First-principles data

We ran r2SCAN on Ba3Ir2LuO9 in P63/mmc, No. 194 and found that its saturation magnetization is 0.051 T and its spin polarisation P(E_F) is -48 %.
When Na3CeBr6 in R3 is calculated with r2SCAN+U, the saturation magnetization is 0.036 T.